Simulation summary

ordered Zn0.25Mg0.75S (space group No. 215) by PBEsol => cell volume 198.0 Å³, number of atoms in the cell 8